Calculated properties

When BaLa2Be2HfO8 [P-3] is calculated with HSE06, the ΔE_f is -3.2 eV per atom.